| formula | space group | method | result |
|---|---|---|---|
| RhSe2 | P42/mnm, tetragonal | PET-OMAD-S (machine-learned potential) | unit cell volume (Z = 2) 120.5 Å³ |
| Cu3SeS | R3, rhombohedral | r2SCAN+SOC | cell volume V (hexagonal axes, Z = 3) 238.5 Å³ |
| ScAuO2 | P63/mmc | N12 | unit cell volume 108.2 Å³; number of atoms in the cell 8 |
| Tc4Pt2H | Cm, monoclinic | DFT-r2SCAN | volume of the unit cell (Z = 2) 177.2 Å³ |
| Rb3ScCr2S6 | C2/m, monoclinic | DFT-r2SCAN | unit-cell volume 540.2 Å³; number of formula units Z 2; volume per atom 22.51 Å³ |
| SnGeSe2 | Pmc21, orthorhombic | rev-vdW-DF2 | unit-cell volume 202.0 Å³; number of formula units Z 2; volume per atom 25.25 Å³ |
| CdHg3S3Te | R3m, rhombohedral | DFT-r2SCAN | volume of the conventional unit cell (hexagonal axes) 674.4 Å³; number of formula units Z 3 |
| ZnTe | - | MACE-MPA-0 (machine-learned potential) | unit cell volume (Z = 4) 238.9 Å³ |
| W9C4 | R32, rhombohedral | DFT-r2SCAN | unit cell volume (hexagonal axes, 78 atoms) 994.5 Å³; volume per atom 12.75 Å³ |
| CuAlO2 | R-3m, rhombohedral | LAK | unit cell volume (hexagonal axes, Z = 3) 113.9 Å³; volume per atom 9.493 Å³ |
| Ca4PdZn | P4/mmm, tetragonal | PET-OMat-S (machine-learned potential) | cell volume V 176.9 Å³; number of formula units Z 1 |
| Ga7P2As4Sb | R3m, rhombohedral | r2SCAN+rVV10 | volume of the conventional unit cell (hexagonal axes) 949.0 Å³; number of atoms in the cell 42; volume per atom 22.60 Å³ |
| SrLaOs2N4 | P4/mmm, tetragonal | DFT-r2SCAN | unit cell volume (Z = 1) 115.2 Å³; volume per atom 14.40 Å³ |
| Cd2SeTe | P2, monoclinic | Stillinger-Weber (force field) | cell volume 349.2 Å³; number of formula units Z 3; volume per atom 29.10 Å³ |
| LaYSb2B2N2 | P4mm, tetragonal | DFT (LDA) | unit-cell volume 138.1 Å³; number of formula units Z 1; volume per atom 17.26 Å³ |
| HfO2 | Pmn21 | DFT-PBEsol | cell volume V (6 atoms) 66.25 Å³ |
| Ca3BiO3Br3 | R3m | HSEsol | volume of the unit cell (hexagonal axes, Z = 3) 624.9 Å³ |
| Tl2Cu2GeSe4 | Fmm2 | r2SCAN+rVV10 | cell volume V (Z = 4) 840.2 Å³ |
| Zr4Ir2Co | R-3m, rhombohedral | PET-OMat-S (machine-learned potential) | cell volume (hexagonal axes, Z = 3) 405.6 Å³ |
| RhIrO4 | Cmmm, orthorhombic | PET-OMAD-S (machine-learned potential) | unit cell volume (12 atoms) 124.8 Å³ |
| Ti3AlGe | Pm-3m, cubic | DFT-PBEsol | volume of the unit cell 98.89 Å³; number of atoms in the cell 5 |
| Hf4Ru3Zn | P4/mmm, tetragonal | DFT-PBEsol | unit cell volume (Z = 1) 133.8 Å³ |
| RbAu2 | Fd-3m, cubic | DFT-PBE | unit-cell volume (24 atoms) 596.2 Å³ |
| TiCl4 | P2/c | PBE+D3(BJ) | cell volume V (Z = 2) 246.0 Å³ |